A neutral H_i center in CaSc2Pd2 [No. 127] (supercell size: 30 atoms, reference: pure elements) was studied in DFT-r2SCAN, where its energy of formation equals -0.70 eV.
Within PBEsol+DMFT, MnPt7 [No. 139] (uniaxial strain ∥ [001]: +2.25%) is found to have a largest screened d-shell local moment in the paramagnetic phase of 4.166 μ_B and a maximum short-time (τ = 0) d-shell moment of 4.245 μ_B.
Within DFT-r2SCAN, Ca7CuPt2O12 [No. 5] (absolute temperature 300 K) is found to have a median mean free path Λ of thermal energy carriers of 22 nm, a median velocity of the phonons responsible for heat conduction of 3.1 km/s and a median τ_ph (heat carriers) of 5.5 ps.
Within DFT-r2SCAN, Sc2NiPd [No. 123] is found to have a wavelength of the reflectance dip of 460 nm and a R at the reflectance dip of 31 %.